Calculated properties

Q: What does r²SCAN+rVV10 give for monoclinic LiSeH·H$_{2}$O (space group C2/m)?
A: The nearest-neighbour O–H distance is 0.99 Å, the nearest-neighbour H–Se distance is 1.47 Å and the nearest-neighbour Li–O distance is 2.05 Å.

Task: estimate the r²SCAN result for cubic HfNbAl$_{4}$ (space group F-43m).
Answer: d$_{NN}$(Al–Al) 2.58 Å, nearest-neighbour Hf–Al distance 3.04 Å and nearest-neighbour Nb–Al distance 3.04 Å

Q: What does r²SCAN+rVV10 give for tetragonal NaTlIn$_{2}$I$_{8}$ (space group I-4m2)?
A: The nearest-neighbour In–I distance is 2.73 Å, the nearest-neighbour Na–I distance is 3.39 Å and the nearest-neighbour Tl–I distance is 3.44 Å.

Q: What does r²SCAN give for tetragonal LaNiB$_{4}$ (space group I4/mmm)?
A: The d$_{NN}$(B–B) is 1.76 Å, the nearest-neighbour Ni–B distance is 2.13 Å and the nearest-neighbour La–B distance is 2.87 Å.

Q: What does r²SCAN give for orthorhombic Y$_{5}$In (space group Amm2)?
A: The d$_{NN}$(Y–Y) is 3.39 Å and the nearest-neighbour Y–In distance is 3.41 Å.

Task: estimate the r²SCAN result for orthorhombic La$_{2}$Y$_{6}$Mg (space group Pnnm).
Answer: nearest-neighbour Y–Mg distance 3.33 Å and nearest-neighbour La–Y distance 3.37 Å

Q: What does r²SCAN+rVV10 give for Ba3GaSb (space group C2/m)?
A: The d$_{NN}$(Ga–Ga) is 2.84 Å, the nearest-neighbour Ba–Ga distance is 3.26 Å, the nearest-neighbour Ba–Sb distance is 3.48 Å and the d$_{NN}$(Ba–Ba) is 3.52 Å.

Q: What does r²SCAN give for hexagonal K$_{2}$GeSi$_{3}$O$_{9}$ (space group P6$_{3}$/m)?
A: The nearest-neighbour Si–O distance is 1.60 Å, the nearest-neighbour Ge–O distance is 1.88 Å and the nearest-neighbour K–O distance is 2.77 Å.

Q: What does r²SCAN give for orthorhombic Y$_{6}$Ru$_{5}$Pt (space group Immm)?
A: The nearest-neighbour Y–Ru distance is 2.92 Å and the nearest-neighbour Y–Pt distance is 2.97 Å.

Q: What does r²SCAN+rVV10 give for monoclinic K$_{3}$Tm$_{2}$BiTe$_{6}$ (space group C2/m)?
A: The nearest-neighbour Tm–Te distance is 3.06 Å, the nearest-neighbour Bi–Te distance is 3.13 Å and the nearest-neighbour K–Te distance is 3.44 Å.

Task: estimate the r²SCAN result for tetragonal PtZn$_{8}$ (space group I4/mmm).
Answer: d$_{NN}$(Zn–Zn) 2.69 Å and nearest-neighbour Pt–Zn distance 2.70 Å

Q: What does r²SCAN give for monoclinic RbCu$_{3}$S$_{2}$ (space group C2/m)?
A: The nearest-neighbour Cu–S distance is 2.22 Å and the nearest-neighbour Rb–S distance is 3.33 Å.

Task: estimate the r²SCAN result for orthorhombic La$_{2}$NiPtSi$_{4}$ (space group Amm2).
Answer: nearest-neighbour Ni–Si distance 2.39 Å, nearest-neighbour Pt–Si distance 2.39 Å, d$_{NN}$(Si–Si) 2.43 Å and nearest-neighbour La–Si distance 3.19 Å

Q: What does r²SCAN give for tetragonal ScZrTiAl (space group P4/nmm)?
A: The nearest-neighbour Ti–Al distance is 2.94 Å, the d$_{NN}$(Sc–Sc) is 2.97 Å and the nearest-neighbour Zr–Al distance is 2.97 Å.

Q: What does r²SCAN give for monoclinic silver titanyl phosphate (space group C2/c)?
A: The nearest-neighbour P–O distance is 1.54 Å, the nearest-neighbour Ti–O distance is 1.86 Å and the nearest-neighbour Ag–O distance is 2.28 Å.

Task: estimate the r²SCAN result for orthorhombic Ti$_{6}$TaIn$_{5}$ (space group Cmmm).
Answer: nearest-neighbour Ti–Ta distance 2.90 Å, nearest-neighbour Ti–In distance 2.91 Å and d$_{NN}$(In–In) 2.99 Å

Q: What does r²SCAN+rVV10 give for trigonal LiTi$_{3}$S$_{6}$ (space group P-3m1)?
A: The nearest-neighbour Ti–S distance is 2.40 Å and the nearest-neighbour Li–S distance is 2.55 Å.

Q: What does r²SCAN give for rhombohedral Y$_{3}$CoNi$_{8}$ (space group R-3m)?
A: The d$_{NN}$(Ni–Ni) is 2.43 Å, the nearest-neighbour Co–Ni distance is 2.51 Å and the nearest-neighbour Y–Ni distance is 2.83 Å.

Q: What does r²SCAN give for monoclinic CuZn$_{2}$Ta$_{2}$O$_{8}$ (space group C2/c)?
A: The nearest-neighbour Ta–O distance is 1.85 Å, the nearest-neighbour Cu–O distance is 1.91 Å and the nearest-neighbour Zn–O distance is 1.95 Å.

Task: estimate the r²SCAN result for monoclinic Sr$_{5}$V$_{2}$N$_{6}$ (space group C2/c).
Answer: nearest-neighbour V–N distance 1.80 Å and nearest-neighbour Sr–N distance 2.51 Å

Task: estimate the r²SCAN+rVV10 result for cubic Na$_{6}$BaBr$_{8}$ (space group Fm-3m).
Answer: nearest-neighbour Na–Br distance 3.00 Å and nearest-neighbour Ba–Br distance 3.13 Å

Task: estimate the r²SCAN result for Sc2MgP2 (space group P4/mbm).
Answer: nearest-neighbour Sc–P distance 2.63 Å and nearest-neighbour Mg–P distance 2.67 Å

Q: What does r²SCAN give for monoclinic MgAg$_{6}$Al$_{3}$ (space group P2$_{1}$/m)?
A: The nearest-neighbour Ag–Al distance is 2.68 Å, the nearest-neighbour Mg–Ag distance is 2.85 Å and the d$_{NN}$(Ag–Ag) is 2.86 Å.

Task: estimate the r²SCAN result for wurtzite beryllium telluride.
Answer: nearest-neighbour Be–Te distance 2.45 Å

Task: estimate the r²SCAN+U result for orthorhombic Rb$_{2}$CuClF$_{3}$ (space group Aea2).
Answer: nearest-neighbour Cu–F distance 1.90 Å, nearest-neighbour Cu–Cl distance 2.35 Å and nearest-neighbour Rb–F distance 2.88 Å

Task: estimate the r²SCAN result for orthorhombic CaPt$_{2}$Au$_{10}$ (space group Fmmm).
Answer: nearest-neighbour Pt–Au distance 2.72 Å, d$_{NN}$(Au–Au) 2.74 Å and nearest-neighbour Ca–Au distance 3.12 Å

Task: estimate the r²SCAN result for Mo4SiB (space group P4/mcc).
Answer: nearest-neighbour Mo–B distance 2.37 Å and d$_{NN}$(Si–Si) 2.43 Å

Task: estimate the r²SCAN+U result for Na4Sc3MoO8 (space group R-3m).
Answer: nearest-neighbour Sc–O distance 2.13 Å, nearest-neighbour Mo–O distance 2.16 Å and nearest-neighbour Na–O distance 2.39 Å

Q: What does r²SCAN give for orthorhombic La$_{2}$In$_{3}$Sn (space group Pmm2)?
A: The d$_{NN}$(In–In) is 2.72 Å, the nearest-neighbour In–Sn distance is 2.77 Å, the nearest-neighbour La–In distance is 3.52 Å and the nearest-neighbour La–Sn distance is 3.53 Å.

Task: estimate the r²SCAN+rVV10 result for tetragonal MgCdZn$_{2}$Se$_{4}$ (space group I-42m).
Answer: nearest-neighbour Zn–Se distance 2.46 Å, nearest-neighbour Mg–Se distance 2.55 Å and nearest-neighbour Cd–Se distance 2.63 Å

Task: estimate the r²SCAN+rVV10 result for monoclinic K$_{2}$CaNpTe$_{4}$ (space group P2/m).
Answer: nearest-neighbour Np–Te distance 3.03 Å, nearest-neighbour Ca–Te distance 3.17 Å and nearest-neighbour K–Te distance 3.44 Å

Q: What does r²SCAN give for rhombohedral Rb$_{3}$CeAc$_{3}$O$_{8}$ (space group R-3m)?
A: The nearest-neighbour Ce–O distance is 2.29 Å, the nearest-neighbour Ac–O distance is 2.51 Å and the nearest-neighbour Rb–O distance is 3.02 Å.